formula; symmetry; case; theory; remark; result
Fe0.56B0.35Ga0.09 glass; -; -; DFT-r2SCAN; a learned potential made the glass; specific mass 7.03 g/cc
PbSn2ZnS4; Cm; -3% biaxial strain in the (100) plane; PET-MAD-S 1.6 (machine-learned potential); -; mean atomic volume 25.0 Å³ per atom
PaRbN2; R-3m; -; DFT-r2SCAN; -; "me* in the ab plane 1.9 m0; me* along c 1.2 m0"
ZnAu4; I4/mmm; -; MACE-MPA-0 (machine-learned potential); -; incompressibility 125 GPa